Computed values

Ag₂NiSnS₄ (Fmm2)
functional: PBEsol
magnetic moment: 0.00 μB/formula unit

ZrCl2 (P63/mmc)
functional: PBE
magnetic moment: 0.00 μB/formula unit

MnAsO₄·H₂O (C2/c)
functional: r2SCAN+U
magnetic moment: 0.00 μB/formula unit

Hf₂Zr₂TiCrN₆ (C2)
functional: rev-vdW-DF2
remark: not the ground state
magnetic moment: 2.69 μB/formula unit

RbCrSbCl₆ (C2)
functional: r2SCAN+U+rVV10
magnetic moment: 0.00 μB/formula unit

NiIn₂O₅ (Pnma)
functional: r2SCAN+U
magnetic moment: 0.00 μB/formula unit

VPd₁₄Ga (P4/mmm)
functional: r²SCAN
magnetic moment: 0.85 μB/formula unit

Tb4Ga13 (P4/mmm)
functional: r²SCAN
remark: 4f moments left out
magnetic moment: 0.00 μB/formula unit

Hf₂FeSb (P2₁/m)
functional: r²SCAN
magnetic moment: 0.00 μB/formula unit

Bi₂CrAlO₆ (R3)
functional: BLYP
remark: other calculations of this phase find no net moment
magnetic moment: 3.0 μB/formula unit

Rb₂TiF₅ (Immm)
functional: PBEsol+SOC
remark: other calculations of this phase find no net moment
magnetic moment: 1.00 μB/formula unit

Re₂Ni₃Si (P6₃/mmc)
functional: r²SCAN
magnetic moment: 0.00 μB/formula unit

Na₅Bi₂ (R-3m)
functional: r²SCAN
magnetic moment: 0.00 μB/formula unit

(ClO₂F)₄(Cl₂) (P-1)
functional: r2SCAN+rVV10
magnetic moment: 0.00 μB/formula unit

Ba₂CuMoSe₆ (I4/m)
functional: HSE06
remark: another spin order may be lower
magnetic moment: 1.62 μB/formula unit

AgMg₂AlTe₄ (I-4)
functional: r2SCAN+rVV10
magnetic moment: 0.00 μB/formula unit

K3Mg2F7 (I4/mmm)
functional: r2SCAN+rVV10
magnetic moment: 0.00 μB/formula unit

ZrSeS (P3m1)
functional: r2SCAN+rVV10
magnetic moment: 0.00 μB/formula unit

Zr₃Tl₂P₂ (P-3m1)
functional: r2SCAN+rVV10
magnetic moment: 0.95 μB/formula unit

Co2MnPaO6 (P1)
functional: r2SCAN+U
magnetic moment: 4.0 μB/formula unit

YPt₆O₈ (Pm-3)
functional: r²SCAN
magnetic moment: 0.00 μB/formula unit

LiNbO3-type ZnSnO3 (R3c)
functional: r²SCAN
magnetic moment: 0.00 μB/formula unit

CaLa₂Mg (P4/mmm)
functional: r²SCAN
magnetic moment: 0.00 μB/formula unit

TlCdFeF6 (P-31c)
functional: r²SCAN
magnetic moment: 0.00 μB/formula unit

CsCl-type CoSi (Pm-3m)
functional: PBEsol
magnetic moment: 0.48 μB/formula unit

half-Heusler MgCuSb (F-43m)
functional: r2SCAN+rVV10
magnetic moment: 0.00 μB/formula unit

ReCo₃ (P6₃/mmc)
functional: r²SCAN
remark: another spin order may be lower
magnetic moment: 2.63 μB/formula unit

Pt₅Cd₂AlSi₇ (C2/c)
functional: r²SCAN
magnetic moment: 0.00 μB/formula unit

Cu₂O (Cmme)
functional: r2SCAN+U+rVV10
magnetic moment: 0.00 μB/formula unit

RuCo2Ni3Al6 (Pmm2)
functional: TM
remark: another spin order may be lower
magnetic moment: 1.15 μB/formula unit

La₂FeAlO₆ (P4/mmm)
functional: AM05
remark: another spin order may be lower
magnetic moment: 2.42 μB/formula unit

Ca₂Hf₃O₈ (C2/m)
functional: r²SCAN
magnetic moment: 0.00 μB/formula unit